Formula & Space group & Theory & Result \\
\hline
Cu$_2$HgI$_3$Cl & Cm & r²SCAN+rVV10 & electron density of states mass 0.35 m_e; effective density of conduction states at 300 K 5.1e+18 per cm³; distance to the next conduction band 2.13 eV; hole mass 1.3 m_e; hole density of states mass 2.0 m_e; effective density of valence states at 300 K 7.2e+19 per cm³ \\
Na$_4$BaPd$_3$F$_{12}$ & Im$\bar{3}$ & r2SCAN & electron density of states mass 50 m_e; effective density of conduction states at 300 K 8.8e+21 per cm³; distance to the next conduction band 0.00 eV; hole mass 14 m_e; hole density of states mass 12 m_e; effective density of valence states at 300 K 1e+21 per cm³ \\
CuSiF$_6$ (copper(II) hexafluorosilicate) & P$\bar{1}$ & r2SCAN & electron density of states mass 17 m_e; effective density of conduction states at 300 K 1.7e+21 per cm³; distance to the conduction bottom of the other spin 4.43 eV; hole mass 50 m_e; hole density of states mass 18 m_e; effective density of valence states at 300 K 1.9e+21 per cm³ \\
Tl$_3$In$_2$Br$_5$ & C2/m & r²SCAN+rVV10 & electron density of states mass 0.62 m_e; effective density of conduction states at 300 K 1.2e+19 per cm³; distance to the next conduction band 1.13 eV; hole mass 0.45 m_e; hole density of states mass 0.87 m_e; effective density of valence states at 300 K 2.1e+19 per cm³ \\
Li2Ba6Pb3(P4O13)2(P2O7)2 & P-1 & r2SCAN & electron density of states mass 1.9 m_e; effective density of conduction states at 300 K 6.3e+19 per cm³; distance to the next conduction band 0.56 eV; hole mass 8.3 m_e; hole density of states mass 7.2 m_e; effective density of valence states at 300 K 4.8e+20 per cm³ \\
Zn$_3$Ga$_2$(SeO$_3$)$_6$ & P2$_1$/c & r2SCAN & electron density of states mass 10 m_e; effective density of conduction states at 300 K 8e+20 per cm³; distance to the next conduction band 0.00 eV; hole mass 4.6 m_e; hole density of states mass 4.6 m_e; effective density of valence states at 300 K 2.5e+20 per cm³ \\
TlFe$_2$Br$_6$Cl$_2$ & P$\bar{3}$ & r²SCAN+U+rVV10 & electron density of states mass 0.34 m_e; effective density of conduction states at 300 K 5.1e+18 per cm³; distance to the next conduction band of its spin 4.46 eV; distance to the conduction bottom of the other spin 1.10 eV; hole mass 13 m_e; hole density of states mass 11 m_e \\
ULa2Tl3S6 & #12 & r²SCAN+rVV10 & electron density of states mass 2.3 m_e; effective density of conduction states at 300 K 8.7e+19 per cm³; distance to the next conduction band of its spin 0.02 eV; hole mass 10 m_e; hole density of states mass 9.5 m_e; effective density of valence states at 300 K 7.3e+20 per cm³ \\
Mn$_3$Sb(PO$_4$)$_4$ & Pm & r²SCAN+U & electron density of states mass 1.6 m_e; effective density of conduction states at 300 K 4.9e+19 per cm³; distance to the next conduction band of its spin 0.06 eV; hole mass 21 m_e; hole density of states mass 12 m_e; effective density of valence states at 300 K 1.1e+21 per cm³ \\
C$_{16}$H$_{15}$IN$_2$ & P$\bar{1}$ & r²SCAN+rVV10 & electron density of states mass 5.0 m_e; effective density of conduction states at 300 K 2.8e+20 per cm³; distance to the next conduction band 0.14 eV; hole mass 10 m_e; hole density of states mass 10 m_e; effective density of valence states at 300 K 7.9e+20 per cm³ \\
Tb$_2$CuGe$_4$O$_{12}$ & P$\bar{1}$ & r2SCAN & electron density of states mass 14 m_e; effective density of conduction states at 300 K 1.3e+21 per cm³; distance to the next conduction band of its spin 1.36 eV; hole mass 11 m_e; hole density of states mass 10 m_e; effective density of valence states at 300 K 8.5e+20 per cm³ \\
MnRh$_5$S$_8$ & F$\bar{4}$3m & r2SCAN & electron density of states mass 1.9 m_e; effective density of conduction states at 300 K 6.5e+19 per cm³; distance to the next conduction band of its spin 0.07 eV; distance to the conduction bottom of the other spin 0.47 eV; hole mass 1.3 m_e; hole density of states mass 2.7 m_e \\
KMgAlCl6 & P-31c & r²SCAN+rVV10 & electron density of states mass 0.53 m_e; effective density of conduction states at 300 K 9.8e+18 per cm³; distance to the next conduction band 0.34 eV; hole mass 6.3 m_e; hole density of states mass 12 m_e; effective density of valence states at 300 K 1e+21 per cm³ \\
Pb$_4$P$_6$N$_{12}$S & I$\bar{4}$3m & r2SCAN & electron density of states mass 0.80 m_e; effective density of conduction states at 300 K 1.8e+19 per cm³; distance to the next conduction band 0.00 eV; hole mass 3.8 m_e; hole density of states mass 8.6 m_e; effective density of valence states at 300 K 6.3e+20 per cm³ \\
SrZrSi2O7 & C2 & r2SCAN & electron density of states mass 3.4 m_e; effective density of conduction states at 300 K 1.6e+20 per cm³; distance to the next conduction band 0.12 eV; hole mass 4.0 m_e; hole density of states mass 4.5 m_e; effective density of valence states at 300 K 2.4e+20 per cm³ \\
BaSrAuSb & F$\bar{4}$3m & r²SCAN+rVV10 & electron density of states mass 1.0 m_e; effective density of conduction states at 300 K 2.6e+19 per cm³; distance to the next conduction band 0.83 eV; hole mass 0.28 m_e; hole density of states mass 1.5 m_e; effective density of valence states at 300 K 4.7e+19 per cm³ \\
Na$_3$Sn$_2$ClF$_6$ & R$\bar{3}$c & r2SCAN & electron density of states mass 3.0 m_e; effective density of conduction states at 300 K 1.3e+20 per cm³; distance to the next conduction band 0.00 eV; hole mass 1.2 m_e; hole density of states mass 5.1 m_e; effective density of valence states at 300 K 2.9e+20 per cm³ \\
CsRb2CdH5 & I4/mcm & r2SCAN & electron density of states mass 1.1 m_e; effective density of conduction states at 300 K 3.1e+19 per cm³; distance to the next conduction band 0.02 eV; hole mass 1.1 m_e; hole density of states mass 1.1 m_e; effective density of valence states at 300 K 3.1e+19 per cm³ \\
ZnMnGa$_4$S$_8$ & P$\bar{4}$ & r2SCAN & electron density of states mass 0.58 m_e; effective density of conduction states at 300 K 1.1e+19 per cm³; distance to the next conduction band of its spin 0.28 eV; hole mass 4.5 m_e; hole density of states mass 5.1 m_e; effective density of valence states at 300 K 2.9e+20 per cm³ \\
DyTmO2(OH)2 & Pm & r2SCAN & electron density of states mass 0.46 m_e; effective density of conduction states at 300 K 7.9e+18 per cm³; distance to the next conduction band 0.56 eV; hole mass 1.6 m_e; hole density of states mass 2.4 m_e; effective density of valence states at 300 K 9.1e+19 per cm³ \\
cubic zirconium oxysulfide & - & r2SCAN & electron density of states mass 4.3 m_e; effective density of conduction states at 300 K 2.2e+20 per cm³; distance to the next conduction band 0.00 eV; hole mass 1.2 m_e; hole density of states mass 2.4 m_e; effective density of valence states at 300 K 9.1e+19 per cm³ \\
TeSe2 & P2 & r²SCAN+rVV10 & electron density of states mass 0.30 m_e; effective density of conduction states at 300 K 4e+18 per cm³; distance to the next conduction band 0.93 eV; hole mass 0.43 m_e; hole density of states mass 1.1 m_e; effective density of valence states at 300 K 3e+19 per cm³ \\
NH$_4$Br (ammonium bromide) & P$\bar{4}$3m & r²SCAN+rVV10 & electron density of states mass 0.33 m_e; effective density of conduction states at 300 K 4.8e+18 per cm³; distance to the next conduction band 2.57 eV; hole mass 1.5 m_e; hole density of states mass 5.9 m_e; effective density of valence states at 300 K 3.6e+20 per cm³ \\
Li$_4$Np$_3$S$_8$ & R$\bar{3}$m & r2SCAN & electron density of states mass 6.1 m_e; effective density of conduction states at 300 K 3.8e+20 per cm³; distance to the next conduction band of its spin 0.05 eV; hole mass 11 m_e; hole density of states mass 7.9 m_e; effective density of valence states at 300 K 5.6e+20 per cm³ \\
Tl2BaWF8 & P-1 & r²SCAN+U & electron density of states mass 8.8 m_e; effective density of conduction states at 300 K 6.6e+20 per cm³; distance to the next conduction band of its spin 0.24 eV; hole density of states mass 22 m_e; effective density of valence states at 300 K 2.7e+21 per cm³; distance to the next valence band of its spin 0.26 eV \\
C$_{30}$H$_{34}$O$_2$ & P$\bar{1}$ & r²SCAN+rVV10 & electron density of states mass 12 m_e; effective density of conduction states at 300 K 1e+21 per cm³; distance to the next conduction band 0.18 eV; hole mass 18 m_e; hole density of states mass 15 m_e; effective density of valence states at 300 K 1.4e+21 per cm³ \\
MgMn$_3$I$_8$ & R$\bar{3}$m & r²SCAN+U+rVV10 & electron density of states mass 1.9 m_e; effective density of conduction states at 300 K 6.5e+19 per cm³; distance to the next conduction band of its spin 0.05 eV; hole mass 2.0 m_e; hole density of states mass 6.8 m_e; effective density of valence states at 300 K 4.5e+20 per cm³ \\
Ba$_3$La$_2$Ti$_2$Nb$_2$O$_{15}$ & P$\bar{3}$m1 & r2SCAN & electron density of states mass 3.5 m_e; effective density of conduction states at 300 K 1.6e+20 per cm³; distance to the next conduction band 0.00 eV; hole mass 4.7 m_e; hole density of states mass 11 m_e; effective density of valence states at 300 K 9.6e+20 per cm³ \\
Ca3VI8 & R-3m & r²SCAN+U+rVV10 & electron density of states mass 2.3 m_e; effective density of conduction states at 300 K 8.7e+19 per cm³; distance to the next conduction band of its spin 0.08 eV; hole mass 10 m_e; hole density of states mass 7.2 m_e; effective density of valence states at 300 K 4.8e+20 per cm³ \\
AgSbSO$_2$F$_6$ & P2$_1$/c & r2SCAN & electron density of states mass 22 m_e; effective density of conduction states at 300 K 2.5e+21 per cm³; distance to the next conduction band 0.00 eV; hole mass 21 m_e; hole density of states mass 26 m_e; effective density of valence states at 300 K 3.4e+21 per cm³ \\
Na$_2$PmYS$_4$ & P2/m & r2SCAN & electron density of states mass 1.0 m_e; effective density of conduction states at 300 K 2.7e+19 per cm³; distance to the next conduction band 0.03 eV; hole mass 1.3 m_e; hole density of states mass 2.8 m_e; effective density of valence states at 300 K 1.2e+20 per cm³ \\
calcium-ferrite-type CaCr$_2$O$_4$ & - & r²SCAN+U & electron density of states mass 14 m_e; effective density of conduction states at 300 K 1.3e+21 per cm³; distance to the next conduction band of its spin 0.00 eV; hole mass 11 m_e; hole density of states mass 12 m_e; effective density of valence states at 300 K 9.9e+20 per cm³ \\